DFT results

LaAu5In (I-4m2) by r²SCAN -> spectral width of the indefinite-permittivity range 0.00 eV, average interband ε₂ between 800 and 2500 nm 39
Mg4PdBi (C2/c) by r²SCAN -> spectral width of the indefinite-permittivity range 0.00 eV, average interband ε₂ between 800 and 2500 nm 40
Ba-Au-In-Ga compound Ba$_{2}$Au$_{4}$In$_{2}$Ga (I4/mmm) by r²SCAN -> spectral width of the indefinite-permittivity range 0.00 eV, average interband ε₂ between 800 and 2500 nm 32
Ca-Mg-Rh-Ga compound Ca$_{2}$MgRh$_{4}$Ga$_{3}$ (P$\bar{4}$m2) by r²SCAN -> spectral width of the indefinite-permittivity range 0.00 eV, average interband ε₂ between 800 and 2500 nm 44
Y$_{6}$GeSe$_{2}$S$_{3}$ (C2/m) by r²SCAN -> spectral width of the indefinite-permittivity range 0.00 eV, average interband ε₂ between 800 and 2500 nm 16
Ti-Nb-Mo compound Ti$_{6}$Nb$_{2}$Mo (P$\bar{3}$m1) by r²SCAN -> spectral width of the indefinite-permittivity range 0.00 eV, average interband ε₂ between 800 and 2500 nm 45
Sc-Ni-Al compound Sc$_{3}$Ni$_{8}$Al (R3m) by r²SCAN -> spectral width of the indefinite-permittivity range 0.00 eV, average interband ε₂ between 800 and 2500 nm 48
lanthanum yttrium selenide La$_{2}$YSe$_{3}$ (P$\bar{3}$m1) by r2SCAN+rVV10 -> spectral width of the indefinite-permittivity range 0.00 eV, average interband ε₂ between 800 and 2500 nm 4.1
silver telluride Ag$_{3}$Te$_{2}$ (Ibam) by r²SCAN -> spectral width of the indefinite-permittivity range 0.62 eV, average interband ε₂ between 800 and 2500 nm 13
In4Ga5Sn2 (P2/m) by r²SCAN -> spectral width of the indefinite-permittivity range 0.00 eV, average interband ε₂ between 800 and 2500 nm 97
Mg-Ir-Cu compound Mg$_{2}$IrCu$_{3}$ (R$\bar{3}$m) by r²SCAN -> spectral width of the indefinite-permittivity range 0.00 eV, average interband ε₂ between 800 and 2500 nm 35
Sr2Pd4In3Sn (P-4m2) by r²SCAN -> spectral width of the indefinite-permittivity range 0.00 eV, average interband ε₂ between 800 and 2500 nm 42
Ca-Mg-In compound CaMgIn (Pnma) by r²SCAN -> spectral width of the indefinite-permittivity range 0.00 eV, average interband ε₂ between 800 and 2500 nm 31
Y-Cu-Al compound YCu$_{3}$Al$_{2}$ (P6/mmm) by r²SCAN -> spectral width of the indefinite-permittivity range 0.00 eV, average interband ε₂ between 800 and 2500 nm 28
Ba-Au-In compound BaAu$_{4}$In$_{2}$ (I4/mcm) by r²SCAN -> spectral width of the indefinite-permittivity range 0.00 eV, average interband ε₂ between 800 and 2500 nm 22
calcium rhodium nitride Ca$_{4}$RhN (C2/c) by r²SCAN -> spectral width of the indefinite-permittivity range 0.00 eV, average interband ε₂ between 800 and 2500 nm 14